| Compound | Space group | Method | Remark | Result |
|---|---|---|---|---|
| monoclinic Fe3NiSb3As5 | Pm | DFT (PBE) | - | volume of the conventional unit cell (Z = 1) 209.8 Å³; volume per atom 17.49 Å³ |
| rhombohedral TiAlCu3 | R3m | EAM (force field) | - | volume of the conventional unit cell (hexagonal axes, Z = 3) 212.3 Å³; volume per atom 14.15 Å³ |
| tetragonal Pb2MnO4 | P-421c | MS2 | - | volume of the conventional unit cell 837.8 Å³; number of formula units Z 8 |
| tetragonal CdZn5Se6 | P-4m2 | DFT (PBEsol) | - | volume of the conventional unit cell (Z = 1) 278.8 Å³; volume per atom 23.24 Å³ |
| trigonal CsRbPtC2 | P3m1 | DFT (PBEsol) | - | volume of the conventional unit cell (Z = 1) 135.1 Å³ |
| orthorhombic Ag11CuSn4 | Pmm2 | PET-MAD-S 1.6 (machine-learned potential) | - | volume of the conventional unit cell (Z = 1) 295.6 Å³ |
| Y3CoAl3Si2 | P-62m | r2SCAN+rVV10 | - | volume of the conventional unit cell (Z = 1) 167.9 Å³ |
| D022 VAl3 | I4/mmm | DFT (LDA) | - | volume of the conventional unit cell (Z = 2) 112.0 Å³ |
| monoclinic BiSbSe3 | P21/m | PET-OMAD-S (machine-learned potential) | - | volume of the conventional unit cell 290.9 Å³; number of formula units Z 2 |
| FeGa | P4/mmm | DFT (r2SCAN) | - | volume of the conventional unit cell (Z = 1) 25.76 Å³ |
| trigonal Ba3Sr2Nb4O15 | P3m1 | hybrid DFT (HSE06) | - | volume of the conventional unit cell 333.4 Å³; number of atoms in the cell 24; volume per atom 13.89 Å³ |
| trigonal Sn2CdTe3 | P-3m1 | DFT (PBEsol) | - | volume of the conventional unit cell (6 atoms) 180.3 Å³; volume per atom 30.04 Å³ |
| orthorhombic K2AgTaS4 | Fddd | DFT (r2SCAN) | - | volume of the conventional unit cell 1796 Å³; number of atoms in the cell 64 |
| monoclinic Na3BiO4 | P2/c | DFT (r2SCAN) | - | volume of the conventional unit cell (16 atoms) 206.2 Å³ |
| Mg2Sb3As | C2 | optB86b-vdW | - | volume of the conventional unit cell 345.8 Å³; number of atoms in the cell 12 |
| tetragonal VCuAl | I4mm | DFT (PBEsol) | - | volume of the conventional unit cell (6 atoms) 77.53 Å³; volume per atom 12.92 Å³ |
| rhombohedral CrRu3Si4 | R3 | DFT (PBEsol) | - | volume of the conventional unit cell (hexagonal axes) 303.3 Å³; number of formula units Z 3 |
| rhombohedral CuGe3Si | R-3m | DFT (r2SCAN) | - | volume of the conventional unit cell (hexagonal axes, 150 atoms) 2962 Å³; volume per atom 19.75 Å³ |
| Na4AuI5 | R-3m | SevenNet-0 (machine-learned potential) | - | volume of the conventional unit cell (hexagonal axes) 984.0 Å³; number of formula units Z 3 |
| tetragonal ZnMnCl4 | I-4 | r2SCAN+U+rVV10 | - | volume of the conventional unit cell 303.5 Å³; number of atoms in the cell 12; volume per atom 25.29 Å³ |
| kusachiite (Bi2CuO4) | - | r2SCAN+rVV10 | - | volume of the conventional unit cell (28 atoms) 412.4 Å³; volume per atom 14.73 Å³ |
| γ-VH2 | Fm-3m | vdW-DF-cx | - | volume of the conventional unit cell 72.98 Å³; number of formula units Z 4 |
| orthorhombic NH4CdBr3 | Pnma | r2SCAN+rVV10 | - | volume of the conventional unit cell (36 atoms) 607.3 Å³ |
| tetragonal Pt5Ni4Cu | P4/mmm | MACE-MPA-0 (machine-learned potential) | - | volume of the conventional unit cell (Z = 1) 135.0 Å³ |
| tetragonal KLaZr2O6 | P4/mmm | DFT (PBEsol) | - | volume of the conventional unit cell (Z = 1) 139.2 Å³ |
| tetragonal GeP2 | I-42m | r2SCAN+rVV10 | - | volume of the conventional unit cell (24 atoms) 535.4 Å³ |
| orthorhombic SbSeI | Pnma | PBE+D3 | - | volume of the conventional unit cell (Z = 4) 369.5 Å³; volume per atom 30.79 Å³ |
| monoclinic CaI2O8 | P2 | DFT (r2SCAN) | - | volume of the conventional unit cell 157.5 Å³; number of formula units Z 1; volume per atom 14.32 Å³ |
| AgS2 | Cc | DFT (PBEsol) | - | volume of the conventional unit cell (Z = 8) 494.2 Å³ |
| monoclinic Ag7PbP3S12 | P21/c | hybrid DFT (HSE06) | it relaxed far from the starting structure | volume of the conventional unit cell 2095 Å³; number of atoms in the cell 92; volume per atom 22.77 Å³ |
| tetragonal EuIrGe3 | I4mm | PBE+D3 | - | volume of the conventional unit cell 194.2 Å³; number of formula units Z 2 |
| rhombohedral Sc2SiSe | R-3m | DFT (r2SCAN) | - | volume of the conventional unit cell (hexagonal axes) 248.7 Å³; number of formula units Z 3; volume per atom 20.72 Å³ |